{"formula": "Se4 Sn1 Tl4", "sg": "P21/c, no. 14", "xc": "HSE06", "min[E_CB2(k) − E_CB1(k)] for k near the CBM (HSE06, up to 5 eV) [eV]": 0.00}